DFT results

Rb$_{5}$LaMo$_{4}$O$_{16}$ [P2/m] / DFT (r2SCAN) / electric field gradient V$_{zz}$ at La -21.0 ×10²¹ V/m² / lanthanum electric field gradient (EFG) asymmetry parameter 0.15 / modulus of the lanthanum nuclear quadrupole coupling e²Qq/h 104 MHz / highest nuclear quadrupole resonance frequency of lanthanum 22.3 MHz
BiRe$_{2}$O$_{6}$ [C2/c] / DFT (r2SCAN) / electric field gradient V$_{zz}$ at Bi -44.7 ×10²¹ V/m² / bismuth electric field gradient (EFG) asymmetry parameter 0.32 / modulus of the bismuth nuclear quadrupole coupling e²Qq/h 456 MHz / highest nuclear quadrupole resonance frequency of bismuth 75.4 MHz / electric field gradient V$_{zz}$ at Re 5.09 ×10²¹ V/m² / rhenium electric field gradient (EFG) asymmetry parameter 0.69
TlCdBrCl$_{2}$ [Cmcm] / r2SCAN+rVV10 / electric field gradient V$_{zz}$ at Tl -3.77 ×10²¹ V/m² / thallium electric field gradient (EFG) asymmetry parameter 0.79 / electric field gradient V$_{zz}$ at Cd -17.8 ×10²¹ V/m² / cadmium electric field gradient (EFG) asymmetry parameter 0.01 / electric field gradient V$_{zz}$ at Br -21.7 ×10²¹ V/m² / bromine electric field gradient (EFG) asymmetry parameter 0.03
La$_{2}$Pt$_{6}$SiB [I4mm] / DFT (r2SCAN) / electric field gradient V$_{zz}$ at B -0.77 ×10²¹ V/m² / boron electric field gradient (EFG) asymmetry parameter 0.00 / modulus of the boron nuclear quadrupole coupling e²Qq/h 0.760 MHz / highest nuclear quadrupole resonance frequency of boron 0.380 MHz
CaNi$_{2}$GeSi [I4mm] / DFT (r2SCAN) / electric field gradient V$_{zz}$ at Si 3.29 ×10²¹ V/m² / silicon electric field gradient (EFG) asymmetry parameter 0.00
Mg$_{4}$P$_{6}$ON$_{12}$ [I-43m] / DFT (r2SCAN) / electric field gradient V$_{zz}$ at O 0.00 ×10²¹ V/m² / electric field gradient V$_{zz}$ at N 5.37 ×10²¹ V/m² / nitrogen electric field gradient (EFG) asymmetry parameter 0.75 / modulus of the nitrogen nuclear quadrupole coupling e²Qq/h 2.66 MHz / highest nuclear quadrupole resonance frequency of nitrogen 2.49 MHz
MoMnNi$_{6}$ [P4/mmm] / DFT (r2SCAN) / electric field gradient V$_{zz}$ at Mo 2.53 ×10²¹ V/m² / molybdenum electric field gradient (EFG) asymmetry parameter 0.00 / modulus of the molybdenum nuclear quadrupole coupling e²Qq/h 1.34 MHz / highest nuclear quadrupole resonance frequency of molybdenum 0.403 MHz / electric field gradient V$_{zz}$ at Mn 0.51 ×10²¹ V/m² / manganese electric field gradient (EFG) asymmetry parameter 0.00
HfMnSb2 [P-3m1] / DFT (r2SCAN) / electric field gradient V$_{zz}$ at Hf -14.1 ×10²¹ V/m² / hafnium electric field gradient (EFG) asymmetry parameter 0.00 / modulus of the hafnium nuclear quadrupole coupling e²Qq/h 1151 MHz / highest nuclear quadrupole resonance frequency of hafnium 247 MHz / electric field gradient V$_{zz}$ at Mn -3.03 ×10²¹ V/m² / manganese electric field gradient (EFG) asymmetry parameter 0.00
Tl$_{3}$BiSc$_{2}$Te$_{6}$ [C2/m] / r2SCAN+rVV10 / electric field gradient V$_{zz}$ at Bi -10.4 ×10²¹ V/m² / bismuth electric field gradient (EFG) asymmetry parameter 0.20 / modulus of the bismuth nuclear quadrupole coupling e²Qq/h 107 MHz / highest nuclear quadrupole resonance frequency of bismuth 17.7 MHz / electric field gradient V$_{zz}$ at Sc -0.154 ×10²¹ V/m² / scandium electric field gradient (EFG) asymmetry parameter 0.80
CuGe$_{3}$As$_{4}$ [Pmn2$_{1}$] / DFT (r2SCAN) / electric field gradient V$_{zz}$ at Cu -1.72 ×10²¹ V/m² / copper electric field gradient (EFG) asymmetry parameter 0.13 / modulus of the copper nuclear quadrupole coupling e²Qq/h 9.17 MHz / highest nuclear quadrupole resonance frequency of copper 4.60 MHz
TaVGaC [P-3m1] / DFT (r2SCAN) / electric field gradient V$_{zz}$ at Ta 12.4 ×10²¹ V/m² / tantalum electric field gradient (EFG) asymmetry parameter 0.00 / modulus of the tantalum nuclear quadrupole coupling e²Qq/h 951 MHz / highest nuclear quadrupole resonance frequency of tantalum 204 MHz / electric field gradient V$_{zz}$ at V 0.43 ×10²¹ V/m² / vanadium electric field gradient (EFG) asymmetry parameter 0.00
In$_{4}$Sn$_{4}$Bi [I4/mmm] / DFT (r2SCAN) / electric field gradient V$_{zz}$ at In 1.84 ×10²¹ V/m² / indium electric field gradient (EFG) asymmetry parameter 0.69 / modulus of the indium nuclear quadrupole coupling e²Qq/h 34.4 MHz / highest nuclear quadrupole resonance frequency of indium 5.51 MHz / electric field gradient V$_{zz}$ at Sn -2.31 ×10²¹ V/m² / tin electric field gradient (EFG) asymmetry parameter 0.37
Ca3Ga3SbSi2O14 [P321] / DFT (r2SCAN) / electric field gradient V$_{zz}$ at Ca -1.81 ×10²¹ V/m² / calcium electric field gradient (EFG) asymmetry parameter 0.43 / modulus of the calcium nuclear quadrupole coupling e²Qq/h 1.78 MHz / highest nuclear quadrupole resonance frequency of calcium 0.375 MHz / electric field gradient V$_{zz}$ at Ga -5.81 ×10²¹ V/m² / gallium electric field gradient (EFG) asymmetry parameter 0.30
Sc$_{2}$PdIn [P4/mmm] / DFT (r2SCAN) / electric field gradient V$_{zz}$ at Sc 0.92 ×10²¹ V/m² / scandium electric field gradient (EFG) asymmetry parameter 0.90 / modulus of the scandium nuclear quadrupole coupling e²Qq/h 4.88 MHz / highest nuclear quadrupole resonance frequency of scandium 0.954 MHz / electric field gradient V$_{zz}$ at Pd 2.92 ×10²¹ V/m² / palladium electric field gradient (EFG) asymmetry parameter 0.00
BaNbS$_{3}$ [Pm-3m] / DFT (r2SCAN) / electric field gradient V$_{zz}$ at Ba 0.00 ×10²¹ V/m² / electric field gradient V$_{zz}$ at Nb 0.00 ×10²¹ V/m² / electric field gradient V$_{zz}$ at S 2.43 ×10²¹ V/m² / sulfur electric field gradient (EFG) asymmetry parameter 0.00 / modulus of the sulfur nuclear quadrupole coupling e²Qq/h 4.08 MHz / highest nuclear quadrupole resonance frequency of sulfur 2.04 MHz
YScMn$_{2}$Ge$_{2}$C [Cm] / DFT (r2SCAN) / electric field gradient V$_{zz}$ at Y 2.78 ×10²¹ V/m² / yttrium electric field gradient (EFG) asymmetry parameter 0.82 / electric field gradient V$_{zz}$ at Sc -1.68 ×10²¹ V/m² / scandium electric field gradient (EFG) asymmetry parameter 0.98 / modulus of the scandium nuclear quadrupole coupling e²Qq/h 8.92 MHz / highest nuclear quadrupole resonance frequency of scandium 1.71 MHz